We ran DFT-r2SCAN on the (11$\bar{2}$0) CaZn surface (R$\bar{3}$m, rhombohedral) (d$_{slab}$ = 4.3 Å) and found that its density of states within about 0.2 eV of the Fermi level is 0.940 states/eV per atom.

When ZnAu2Ga (P63/mmc) (on the lattice of MgAu2Ga) is calculated with WC, the density of states within about 0.2 eV of the Fermi level is 0.202 states/eV per atom.

When Ga$_2$Al$_2$N$_3$As (P3m1, trigonal) (pressurized to 5 GPa) is calculated with DFT-PBEsol, the density of states within about 0.2 eV of the Fermi level is 0.166 states/eV per atom.

We ran optB86b-vdW on AgAl$_7$ (Fm$\bar{3}$m, cubic) and found that its density of states within about 0.2 eV of the Fermi level is 0.300 states/eV per atom.

We ran r²SCAN+rVV10 on CuO (Cmce, orthorhombic) ([010]–[100] shear strain: +2.25%) and found that its density of states within about 0.2 eV of the Fermi level is 0.647 states/eV per atom, its energy relative to the unstrained cell is 0.358 meV/atom and its shear stress is 0.432 GPa.

We ran r²SCAN-L on Ti$_6$CSb$_2$ (P$\bar{6}$2m, hexagonal) and found that its density of states within about 0.2 eV of the Fermi level is 0.917 states/eV per atom.

When Ni3In (Pm-3m) (-1.2% uniaxial strain along [001]) is calculated with DFT-PBEsol, the density of states within about 0.2 eV of the Fermi level is 1.037 states/eV per atom, the mean Fermi velocity is 2.305 10⁵ m/s, the spin polarisation near the Fermi level is -45.88 %, the largest spin moment on one atom is 0.255 μB, the energy relative to the unstrained cell is 0.658 meV/atom and the uniaxial stress, positive in tension is -1.304 GPa.

We ran DFT-HSE06 on eta-AuSn4 (Ccce) (+1.6% biaxial strain in the (001) plane) and found that its density of states within about 0.2 eV of the Fermi level is 0.400 states/eV per atom, its energy relative to the unstrained cell is 4.258 meV/atom and its mean in-plane stress, positive in tension is 1.423 GPa.

We ran DFT-HSE06 on ZrNbNiP (P2$_1$/m, monoclinic) and found that its density of states within about 0.2 eV of the Fermi level is 0.570 states/eV per atom.

When ω-Nb is calculated with rMS-RPBEl, the density of states within about 0.2 eV of the Fermi level is 0.962 states/eV per atom and the mean Fermi velocity is 4.476 10⁵ m/s.

When CdCuOS (P4/nmm, tetragonal) (+1.5% biaxial strain parallel to (100), zero out-of-plane strain) is calculated with DFT-r2SCAN, the density of states within about 0.2 eV of the Fermi level is 0.237 states/eV per atom, the energy relative to the unstrained cell is 3.000 meV/atom and the mean in-plane stress, positive in tension is 2.010 GPa.

We ran OFR2 on Ag$_3$PSe$_4$ (P$\bar{4}$3m, cubic) and found that its density of states within about 0.2 eV of the Fermi level is 0.170 states/eV per atom.

We ran DFT-r2SCAN on the (1 0 0) CoNbGe$_2$ surface (P4/nmm, tetragonal) (d$_{slab}$ = 12.9 Å) and found that its density of states within about 0.2 eV of the Fermi level is 0.529 states/eV per atom.

We ran optB88-vdW on the (1 1 0) Cs$_2$TcBr$_6$ surface (Fm$\bar{3}$m, cubic) (d$_{slab}$ = 14.8 Å) and found that its density of states within about 0.2 eV of the Fermi level is 1.570 states/eV per atom.

When IrNiCu$_2$ (C2/m, monoclinic) is calculated with vdW-DF-cx, the density of states within about 0.2 eV of the Fermi level is 1.013 states/eV per atom and the mean Fermi velocity is 2.782 10⁵ m/s.

We ran DFT (LDA) on AlSn$_3$Cu$_2$ (Fmm2, orthorhombic) and found that its density of states within about 0.2 eV of the Fermi level is 0.351 states/eV per atom.

When antiperovskite Sc$_3$InN is calculated with WC, the density of states within about 0.2 eV of the Fermi level is 0.478 states/eV per atom.

When fluorite-type NiSi$_2$ ((110)-plane biaxial strain: -0.75%) is calculated with HISS, the density of states within about 0.2 eV of the Fermi level is 0.218 states/eV per atom, the mean Fermi velocity is 7.684 10⁵ m/s, the energy relative to the unstrained cell is 0.266 meV/atom and the mean in-plane stress, positive in tension is -1.409 GPa.

When FeZnPb2O6 (R3) (-1.5% uniaxial strain along [0001]) is calculated with vdW-DF-cx, the density of states within about 0.2 eV of the Fermi level is 0.275 states/eV per atom, the spin polarisation near the Fermi level is -25.45 % and the largest spin moment on one atom is 3.669 μB.

We ran revTPSS on Fe$_2$Mn$_3$Pt (P$\bar{3}$m1, trigonal) ((0001)-plane biaxial strain: -2.4%) and found that its density of states within about 0.2 eV of the Fermi level is 0.686 states/eV per atom, its spin polarisation near the Fermi level is 76.55 % and its largest spin moment on one atom is 2.755 μB.

We ran DFT (LDA) on LaZnIn (P6$_3$mc, hexagonal) and found that its density of states within about 0.2 eV of the Fermi level is 0.176 states/eV per atom.

We ran HSEsol on CdPd$_2$Zn (Fm$\bar{3}$m, cubic) and found that its density of states within about 0.2 eV of the Fermi level is 0.324 states/eV per atom, its mean Fermi velocity is 9.806 10⁵ m/s, its elastic constant C11 is 128.8 GPa, its elastic constant C12 is 155.0 GPa and its elastic constant C44 is 61.61 GPa.

We ran DFT (LDA) on MgMnCo$_2$ (P4/mmm, tetragonal) ((001)-plane biaxial strain: -0.75%) and found that its density of states within about 0.2 eV of the Fermi level is 0.944 states/eV per atom, its mean Fermi velocity is 1.832 10⁵ m/s, its spin polarisation near the Fermi level is 47.23 % and its largest spin moment on one atom is 1.905 μB.

When TaNbWCu3 (Pm) is calculated with DFT-r2SCAN, the density of states within about 0.2 eV of the Fermi level is 0.706 states/eV per atom, the Drude plasma energy (mean over directions) is 5.184 eV and the resistivity times mean free path, ρλ (mean over directions) is 9.194 10⁻¹⁶ Ω m².

When TiMoTaC$_3$ (P3m1, trigonal) (-2% strain applied along the [0001] axis) is calculated with DFT-r2SCAN, the density of states within about 0.2 eV of the Fermi level is 0.387 states/eV per atom, the energy relative to the unstrained cell is 6.058 meV/atom and the uniaxial stress, positive in tension is -9.162 GPa.

We ran DFT-HSE06 on Co$_4$Ga (I4/m, tetragonal) ((001)-plane biaxial strain: -3.6%) and found that its density of states within about 0.2 eV of the Fermi level is 0.294 states/eV per atom, its spin polarisation near the Fermi level is -25.61 % and its largest spin moment on one atom is 1.794 μB.

We ran DFT-r2SCAN on the (1 0 0) LaRh$_2$Si$_2$N surface (I4/mmm, tetragonal) (d$_{slab}$ = 4.0 Å) and found that its density of states within about 0.2 eV of the Fermi level is 0.511 states/eV per atom.

When RuIrCo$_3$ (Imm2, orthorhombic) is calculated with DFT-PBEsol, the density of states within about 0.2 eV of the Fermi level is 1.377 states/eV per atom, the spin polarisation near the Fermi level is 7.36 %, the shear modulus (Hill average) is 171.9 GPa, the Young's modulus (Hill average) is 430.4 GPa, the largest spin moment on one atom is 0.799 μB and the Poisson's ratio (Hill average) is 0.252.

When ZrNbP (I4/mmm, tetragonal) is calculated with DFT-PBEsol, the density of states within about 0.2 eV of the Fermi level is 0.524 states/eV per atom, the shear modulus (Hill average) is 72.12 GPa, the Young's modulus (Hill average) is 190.7 GPa, the elastic constant C11 is 225.7 GPa, the elastic constant C12 is 190.4 GPa and the elastic constant C13 is 107.1 GPa.

When AgInGa$_5$ (P4/mmm, tetragonal) is calculated with PBEsol+D3(BJ)+SOC, the density of states within about 0.2 eV of the Fermi level is 0.387 states/eV per atom.

We ran DFT (LDA) on the (1 0 0) Ca$_2$Ni$_2$Zn surface (Immm, orthorhombic) (d$_{slab}$ = 6.1 Å) (remark: doubtful) and found that its density of states within about 0.2 eV of the Fermi level is 0.578 states/eV per atom.

When HfPtSi (Imm2, orthorhombic) is calculated with DFT-r2SCAN, the density of states within about 0.2 eV of the Fermi level is 0.496 states/eV per atom, the shear modulus (Hill average) is 86.12 GPa, the Young's modulus (Hill average) is 224.5 GPa, the energy relative to the Pnma structure is 59.94 meV/atom, the Poisson's ratio (Hill average) is 0.303 and the longitudinal speed of sound in a polycrystal is 4.752 km/s.